DFT results

dreyerite (BiVO₄); LDA; volume of the conventional unit cell: 337.2 Å³; number of atoms in the cell: 24
Na2Ru(OH)6 [P-3]; r2SCAN+rVV10; unit-cell volume (15 atoms): 131.7 Å³
La₂Pt₃Cd₃ [Amm2, orthorhombic]; LDA; unit cell volume: 343.5 Å³; number of formula units Z: 2
Mg₃Cd₂ZnTe₆ [P3m1, trigonal]; PET-OMat-S+D3(BJ) (machine-learned potential); unit cell volume: 393.5 Å³; number of atoms in the cell: 12
SrCa3Rh2Ag2N2 [Fmmm]; MACE-MPA-0 (machine-learned potential); volume of the conventional unit cell: 804.9 Å³; number of atoms in the cell: 40
ErCl₃ [C2/m, monoclinic]; optB86b-vdW; unit cell volume (Z = 4): 465.0 Å³
LaPdBi [P6₃mc, hexagonal]; r2SCAN+rVV10; volume of the unit cell (6 atoms): 155.9 Å³
hexagonal-diamond Ge [P63/mmc]; PBEsol; cell volume V (4 atoms): 90.98 Å³; volume per atom: 22.75 Å³
Sr₂Al₃Sn [R3̄m, rhombohedral]; LDA; volume of the unit cell (hexagonal axes): 418.9 Å³; number of formula units Z: 3
BaEu4La [P4/mmm]; HSEsol; unit cell volume (Z = 1): 290.5 Å³
AlSnO2(BO3) [Cmc21]; r2SCAN; unit cell volume: 324.5 Å³; number of formula units Z: 4; volume per atom: 10.14 Å³
ZrTa₃Si₄ [Pm, monoclinic]; r2SCAN; cell volume (Z = 1): 125.6 Å³
La₂Pd₃Pb₅ [Cmc2₁, orthorhombic]; r2SCAN; conventional cell volume: 1002 Å³; number of formula units Z: 4
VCrIrSi [F4̄3m, cubic]; r2SCAN; volume of the conventional unit cell (16 atoms): 199.2 Å³
Be₂SSe [P4̄m2, tetragonal]; PBEsol; cell volume V: 61.86 Å³; number of formula units Z: 1
KSi2N3 [Cmc21]; r2SCAN; unit-cell volume (Z = 4): 268.6 Å³
SrB2C2 [P4/mbm]; r2SCAN; unit-cell volume (Z = 2): 119.1 Å³
Y3ScAg2 [P4/mmm]; PET-MAD-S 1.6 (machine-learned potential); unit cell volume: 154.2 Å³; number of formula units Z: 1
Sc₂BiSe [R3̄m, rhombohedral]; r2SCAN+rVV10; unit cell volume (hexagonal axes): 279.0 Å³; number of formula units Z: 3
Si3Ge7 [R3m]; PET-OMat-S (machine-learned potential); conventional cell volume (hexagonal axes, 30 atoms): 681.5 Å³
NaSr5Zn6O12 [P21]; r2SCAN; conventional cell volume: 649.9 Å³; number of atoms in the cell: 48; volume per atom: 13.54 Å³
MgCdHg₂Se₄ [P4mm, tetragonal]; r2SCAN; cell volume V: 184.4 Å³; number of formula units Z: 1; volume per atom: 23.05 Å³
RhIr₂Mg₃ [P4/mmm, tetragonal]; HSE06; volume of the conventional unit cell (Z = 1): 88.10 Å³
KYFeCl₆ [P312, trigonal]; r2SCAN; volume of the unit cell: 261.8 Å³; number of atoms in the cell: 9